DFT results

| Compound | Symmetry | Functional | Result |
|---|---|---|---|
| trigonal MgHg4Zn3S8 | P3m1 | DFT (r2SCAN) | unit cell volume 369.1 Å³; number of formula units Z 1; volume per atom 23.07 Å³ |
| hexagonal Hf2TaMn3 | P63/mmc | DFT (PBEsol) | conventional cell volume 181.0 Å³; number of formula units Z 2 |
| cubic MgRh3C | Pm-3m | DFT (r2SCAN) | cell volume (5 atoms) 65.70 Å³ |
| orthorhombic BaLu2S4 | Cmcm | DFT (r2SCAN) | volume of the unit cell (28 atoms) 694.1 Å³ |
| tetragonal CsRb3Sr4Sb4 | I4mm | PET-OMAD-S (machine-learned potential) | cell volume 1073 Å³; number of formula units Z 2 |
| hexagonal TaCu2 | P63/mmc | DFT (r2SCAN) | volume of the conventional unit cell 82.74 Å³; number of atoms in the cell 6 |
| YTiRu2 | P4/mmm | DFT (PBEsol) | conventional cell volume 65.70 Å³; number of atoms in the cell 4; volume per atom 16.43 Å³ |
| orthorhombic In4Ga4Se6TeS | Amm2 | MACE-MPA-0 (machine-learned potential) | unit-cell volume 884.8 Å³; number of formula units Z 2 |